Calculations on IrBe3 (Pmmn) with DFT (PBEsol) yield a volume of the conventional unit cell of 75.28 Å³ and a number of atoms in the cell of 8.

Calculations on Cu(NH3)Cl (I2_13) with r2SCAN+rVV10 yield a cell volume (Z = 8) of 562.6 Å³.